- triclinic NaBeBO3 (space group P-1): r²SCAN shifted to the HSE06 gap long-wavelength refractive index 1.55, ε_∞ 2.41, 589 nm refractive index 1.56, long-wavelength birefringence 0.056, double refraction for 589 nm light 0.058, Abbe number (ν_d) 81
- monoclinic C7H10N2 (space group P21/c), H vacancy, on the 4e position, fractional coordinates 0.4, 0.13, 0.51: r²SCAN+rVV10 with HSE06 band edges (remark: further charges may be stable) ZPL of the conduction-band-to-defect transition (initial charge state 0) 2.41 eV, Franck–Condon shift for electron capture at charge 0 0.52 eV, ⟨ħω⟩ (e⁻ capture, initial q = 0) 99 meV, classical ΔE_b for nonradiative electron capture at charge 0 1.69 eV, PL peak position for radiative electron capture by the 0 charge state 1.88 eV, PL FWHM (300 K, electron capture, initial charge 0) 0.55 eV
- monoclinic BaS3O9 (space group P21): DFT (r2SCAN) shear elastic modulus 12.1 GPa, tensile modulus 31.6 GPa, transverse contraction ratio 0.31, ρ 3.05 g/cm³, bulk modulus (K) 27.0 GPa, universal elastic anisotropy (A_U) 0.80
- trigonal Tl3Zn2PdF9 (space group P-3m1): hybrid DFT (HSE06) calculated band gap 3.49 eV